DFT results

N₂NaSb in #166 | DFT-PBEsol | elastic stiffness c13 28.47 GPa | elastic stiffness c33 163.1 GPa | elastic stiffness c44 42.10 GPa | Poisson's ratio (Hill) 0.221 | longitudinal wave speed cL in a polycrystal 6.036 km s⁻¹ | shear sound speed (polycrystalline) 3.613 km s⁻¹
BiCaLu₂Po₂ in #164 | DFT-PBEsol | square-wire resistivity ρ (w = 8 nm, T = 300 K) 53.5 μΩ·cm
KMoSe₂ in #65 | DFT-r2SCAN | volumetric mass density 4.37 g/cm^3 | decomposition energy ΔEd (compound minus competing phases) 181 meV/atom | cohesive energy per atom 3.65 eV per atom
NiC₂N₂H₈(C₂O₄) in #12 | r2SCAN+rVV10 | maximum spin polarization of the current over all directions 0.0 % | maximal altermagnetic spin-splitting energy 0.00 eV | average AM spin splitting 0.000 eV
Cu₄Si₄Tb₃ in #71, (121) slab | DFT-r2SCAN (remark: on (121), nearest to Si and Tb) | DFT-r2SCAN reaction barrier for H₂ dissociation starting from the free molecule and clean surface 0.19 eV | DFT-r2SCAN reaction barrier for H₂ dissociation from the adsorbed molecular precursor 0.40 eV | r2SCAN TS energy for H₂ dissociation relative to the gas-phase molecule and clean surface 0.19 eV
BaIn in Pm-3m | DFT-PBE | total magnetic moment per atom 0.00 μ_B/atom
Os₃Pd₃W₂ in #187 | DFT-r2SCAN | volumetric mass density 17.69 g/cm^3 | cohesive energy per atom 6.56 eV per atom | D(EF) 0.71 per eV per atom
CuNb2Se4 in P3m1 | linear response in r2SCAN | λ 1.08
La4Pt3 in R-3c, no spin | DFT-r2SCAN | volumetric mass density 9.70 g/cm^3 | cohesive energy per atom 5.81 eV per atom | D(EF) 0.82 per eV per atom
ceria (cerium(IV) oxide), +1.5% biaxial strain parallel to (001) | DFT-r2SCAN (remark: doubtful) | average electron effective mass 3.42 mₑ
SnGeP2Se6 in P1 | r2SCAN+rVV10 | formation energy -0.23 eV per atom
alpha-moly disilicide | DFT-r2SCAN | volumetric mass density 6.30 g/cm^3 | decomposition energy ΔEd (compound minus competing phases) -147 meV/atom | cohesive energy per atom 5.45 eV per atom | D(EF) 0.07 per eV per atom [experiment: density 6.24 g/cm³ (tetragonal, X-ray density)]